Crystal  Space group  Case  Theory  Remark  Result
PtSSe  C2/m  biaxial ε_∥ = +1.2%, (100) plane  rVV10  -  frequency of the lowest Γ-point optical mode (negative values denote imaginary frequencies) 92.64 cm^-1
CaV2TeO8  C2/m  -  r2SCAN  -  magnitude of the V quadrupole coupling constant 2.17 MHz; max. NQR freq. (V) 0.461 MHz; zz component of the Te electric-field-gradient tensor in its principal axis system 2.79 ×10²¹ V/m²; Te quadrupolar asymmetry parameter η_Q 0.00
η-Ti3Cr3O  -  -  PBEsol  -  bulk modulus B_0 213 GPa
Mg2Pd4Ga3  C2/m  -  r2SCAN  -  modulus of elasticity in shear 34.8 GPa; Young's modulus 94.0 GPa; Poisson ratio 0.35; D_calc 8.09 g/cm³; bulk modulus −V(∂P/∂V) 100 GPa; Ranganathan–Ostoja-Starzewski anisotropy index 1.6
KBi(SO4)Cl2  P212121  -  r2SCAN  -  clamped-ion dielectric permittivity ε(∞) 2.99; ε_ionic 8.72; refractive index n 1.73; double refraction 0.051; reflectivity below the band gap 0.071; electronic polarizability 17.0 Å³ per formula unit
InGa2TiBr6  P-1  -  r2SCAN+U+rVV10  -  electron effective mass along a direction 16° from [110] 2.2 mₑ; electron effective mass m_e* at 13° from the (001) normal 2.7 mₑ; electron effective mass along a direction 9° from [1−10] 4.7 mₑ
Au2SnTe3  P-3m1  -  r2SCAN+rVV10  -  computed energy gap 0.00 eV
Ni3Rh4Ir  C2/m  -  r2SCAN with spin–orbit coupling  -  spin magnetisation 0.55 T
InGaZnO4  P2/m  Ga-site Al next to Ga-site Al, alloy in an ordered configuration  HSE06  -  binding energy (Al_Ga^× + Al_Ga^× → (Al_Ga–Al_Ga)^×, isolated defects minus complex) -0.01 eV
MgNb3Se6  P6322  -  r2SCAN  -  shortest Nb–Se bond length 2.60 Å; shortest Mg–Se bond length 2.67 Å
monolayer phosphorene on CoSi2(111)  -  -  r2SCAN+rVV10 with HSE06 band edges  the sheet didn't stay whole; this method failed a lab check: a barrier's change between two contacts, against spectra  Φ_Bn 0.561 eV; Φ_Bp 0.956 eV
Ca3Fe2TiO8  P21  -  r2SCAN+U and HSE06  -  elastic constant C46 -0.4 GPa
BaPdTeO6  P312  Te-site Sb  r2SCAN with HSE06 band edges  -  emission FWHM at 300 K for electron capture in charge state 0 0.35 eV
Ti4Mn3Ir  Pmmm  -  r2SCAN  -  unscreened Drude plasma frequency ħω_p 4.43 eV; lowest unscreened intraband plasma energy over electric-field directions 4.16 eV; first (lowest) plasmon energy 15.28 eV; solar absorptivity of the opaque material 43 %; T_lum (film thickness 10 nm) 20 %; spectral width of the hyperbolic regime 0.00 eV
Sr3Ge2N2  P21/m  -  r2SCAN  -  elastic constant C46 -3.9 GPa
Tl3Pu2VS6  C2/m  -  r2SCAN  -  μ_0M 0.46 T; P(E_F) 100 %
LaCeCu2Si2  P-3m1  -  r2SCAN+SOC  -  computed energy gap 0.00 eV
CaPS4  P-1  -  r2SCAN+rVV10  -  dE_g/dP -64.1 meV/GPa; computed band gap volume deformation potential 0.93 eV; computed dE_g^dir/d ln V 1.17 eV; bulk modulus −V(∂P/∂V) 14.4 GPa
BaSn2  P-3m1  -  r2SCAN  -  root-mean-square displacement of Ba along one axis at 0 K 0.044 Å; root-mean-square displacement of Sn along one axis at 0 K 0.042 Å
Ag2ZnSiTe4  I-4  -  HSE06 with spin–orbit coupling  -  Seebeck coefficient α at 900 K without doping -162 μV K⁻¹
K2Zn3AlF12  R-3m  -  r2SCAN  -  spin polarization P of the electric current -42 %
Cmcm BaZnOS(110) on I-42d AgInSe2(101)  -  -  r2SCAN+rVV10  -  work of separation per unit area 1.09 J/m²; closest atomic contact across the interface 2.04 Å; dipole potential step across the interface -0.900 eV
C14H14F3NO2  P-1  -  r2SCAN+rVV10  -  formation energy -0.36 eV per atom
RaSrSiS4  P21/m  -  r2SCAN+rVV10 shifted to the HSE06 gap  -  refractive index along the b axis at 589 nm 2.20; refractive index nearly perpendicular to (100) at a wavelength of 589 nm 2.20; n (λ = 589 nm, E at 10° to c) 2.24